DFT results

| crystal | functional | interfacial binding energy (Eb) [meV/Å^2] | interlayer spacing [Å] | interface dipole [eV] |
|---|---|---|---|---|
| MoS2/MoSe2 vdW heterojunction | r2SCAN+rVV10 | 17.5 | 3.48 | 0.0171 |
| antimonene/MoxW1−xTe2 (x = 0.75) vdW heterojunction | r2SCAN+rVV10 | 13.57 | 3.883 | 0.028 |